crystal  symmetry  method  unit cell volume [Å³]  number of formula units Z
Ti6Mo3WRh2  I4mm  SG4  361.3  2